First-principles data

ScSeBr (space group Pmmn) by DFT-PBE -> E_f -1.74 eV atom⁻¹
perovskite LaZrO2N by DFT (r2SCAN) -> volume 14.1 Å3/atom
YSe2S (space group Cmcm) by r²SCAN+rVV10 -> volume 21.9 Å3/atom
1T-SnSe2 (space group P-3m1), sheet, 4 layers by PBEsol+D3(BJ) -> cleavage energy Ecl 0.68 J/m²
SrFe2HfO6 (space group R3) by DFT (r2SCAN) -> maximum local spin moment 3.976 Bohr magnetons
TlCuMnS2 (space group Cccm) by DFT (r2SCAN) -> net spin moment 0.00 Bohr magnetons per atom
NiPdTe (space group Pnma) by DFT (r2SCAN) -> density ρ 9.74 g/cc, E_compound − E_competing phases 28 meV per atom, energy of cohesion 3.91 eV atom⁻¹, N(EF) 0.49 per eV per atom
Be2C (beryllium carbide) (space group Fm-3m) by r²SCAN+rVV10 -> lowest zone-center optical phonon frequency 646 cm-1, highest zone-centre vibrational frequency including the LO shift 958 cm-1
Pb7Th3Si6O25 (space group P1) by DFT (r2SCAN) -> volume 14.8 Å3/atom
Sc2AlN3 (space group P-3m1) by DFT (LDA) -> volume 9.9 Å3/atom
Sn3Ge2As2Te5 (space group Cm) by rev-vdW-DF2 -> density ρ 6.14 g/cc
InTe2 (space group P-3m1) by r²SCAN+rVV10 -> density ρ 6.81 g/cc, E_compound − E_competing phases 115 meV per atom, energy of cohesion 2.79 eV atom⁻¹, N(EF) 0.54 per eV per atom
RbAc2CuSe4 (space group Cmcm) by DFT (r2SCAN) -> E_f -1.82 eV atom⁻¹
SrPbHfTiO6 (space group I-4), under biaxial strain of -2% in the (100) plane by DFT-PBEsol -> E_strain 11.79 meV per atom, direction-averaged in-plane stress σip (positive for tension) -7.426 GPa
Zr2AsSe2 (space group R-3m) by r²SCAN+rVV10 -> E_f -1.46 eV atom⁻¹
RbSrCaCl5 (space group Fmmm) by r²SCAN+rVV10 -> density ρ 3.04 g/cc, E_compound − E_competing phases 44 meV per atom, energy of cohesion 4.16 eV atom⁻¹
CdMgSSe (space group Pmm2) by DFT (r2SCAN) -> total (electronic + ionic) dielectric constant 7.9
SrAg (space group P4/mmm) by DFT-PBEsol -> density ρ 5.712 g/cc, average nearest-neighbor distance 3.330 Å, average distance d_avg from Sr to the 12 nearest atoms 3.499 Å, average distance d_avg from Ag to the 12 nearest atoms 3.499 Å; vs measured: SrAg (orthorhombic, Pnma): density 5.13 g/cm³ (X-ray diffraction)
UO3 (uranium trioxide) (space group P2/m) by DFT (r2SCAN) -> density ρ 6.27 g/cc, E_compound − E_competing phases 12 meV per atom, energy of cohesion 6.72 eV atom⁻¹; vs measured: UO3 (phase not stated): density 8.34 g/cm³
LaNi2Ge2 (space group I4/mmm) by r²SCAN+rVV10 -> density ρ 7.79 g/cc, E_compound − E_competing phases -26 meV per atom, energy of cohesion 5.15 eV atom⁻¹, N(EF) 0.78 per eV per atom
HfTa2Nb2C5 (space group Cm), neutral missing C atom (v_C) (site 5 of 5), 30-atom host supercell by DFT-PBE -> density of states within about 0.4 eV of the Fermi energy 0.342 states/eV per atom
LiNbO2 (lithium niobite) (space group P63/mmc), under biaxial strain of +1.5% in the (0001) plane by DFT-PBEsol -> min. optical phonon freq. at Γ (imag. as negative) 67.55 cm-1, average κL at 300 K 15.48 W m-1 K-1, phonon thermal conductivity κph in the plane normal to c at 300 K 21.14 W m-1 K-1, lattice thermal conductivity in the c direction at 300 K 4.160 W m-1 K-1, Tr(κL)/3 at 300 K with zero isotopic mass variance 15.71 W m-1 K-1
Ge4H4Se (space group Pm) by optB86b-vdW -> density ρ 3.52 g/cc
ScMgPdAl (space group F-43m) by DFT-PBEsol -> density ρ 5.03 g/cc, N(EF) 0.26 per eV per atom
KNpO3 (space group Pm-3m) by DFT (r2SCAN) -> computed bandgap energy 0.76 eV
Al2BP3 (space group I-4m2), -0.5% [100] uniaxial strain by DFT-PBEsol -> mh* (harmonic average over directions) 0.331 mₑ, E_strain 0.224 meV per atom, σ (uniaxial, tension positive) -0.821 GPa
La2Ni4GeP3 (space group P4mm) by DFT (r2SCAN) -> average screening-induced shift of the nickel 2p3/2 level -0.10 eV
CaPdH2 (space group P4/mmm) by PBEsol with the coupling to phonons -> electronic specific heat coefficient γ 3.32 mJ/(mol K²)
LiPdIn2 (space group Fm-3m) by PET-OMAD-S (machine-learned potential) (remark: without LO-TO splitting) -> highest phonon wavenumber at q = 0 (without LO–TO splitting) 309 cm-1
La3Sn (space group Pm-3m) by DFT-PBEsol -> density of states within about 0.2 eV of the Fermi energy 1.341 states/eV per atom, mean Fermi velocity ⟨vF⟩ 3.292 10⁵ m/s
InSeCl (indium selenide chloride) (space group Cm) by HSE06+D3 -> computed bandgap energy 2.74 eV
Pb3ZrO8 (space group R-3) by DFT (r2SCAN) -> B0 181 GPa